Simulation summary

Compound	Space group	Method	Result
AuCu3-type YSn3	Pm-3m	DFT-PBE	unit cell volume (4 atoms) 105.5 Å³; volume per atom 26.37 Å³
Al3Ni4	I4/mmm, no. 139	DFT-HSE06	unit cell volume (Z = 2) 167.0 Å³
Ni2AgCuIn2	P3m1	DFT-HSE06	unit cell volume (Z = 1) 91.49 Å³
CoRhGe2	Pmc21, no. 26	DFT-r2SCAN	unit cell volume (Z = 2) 112.3 Å³
DyTaB4	P6/mmm	DFT-r2SCAN	unit cell volume 61.74 Å³; number of formula units Z 1
beta-NiZn	Pm-3m	DFT-HSE06	unit cell volume 23.61 Å³; number of formula units Z 1
MgGa2O4	R3m, no. 160	DFT-PBEsol	unit cell volume (hexagonal axes) 433.3 Å³; number of formula units Z 6; volume per atom 10.32 Å³
Fe3Sn	Fm-3m, no. 225	DFT (LDA)	unit cell volume 202.4 Å³; number of formula units Z 4
CdSnS3	R-3, no. 148	r2SCAN+D3(BJ)	unit cell volume (hexagonal axes, Z = 6) 660.0 Å³
Ag4ZnCdSi2S4Se4	P1, no. 1	DFT-r2SCAN	unit cell volume 368.3 Å³; number of formula units Z 1
Pd3AgCu3AuIn4	P3m1, no. 156	SevenNet-0 (machine-learned potential)	unit cell volume (Z = 1) 206.1 Å³; volume per atom 17.17 Å³
Ca2HgZnSe4	R3m, no. 160	DFT (LDA)	unit cell volume (hexagonal axes) 693.4 Å³; number of formula units Z 3; volume per atom 28.89 Å³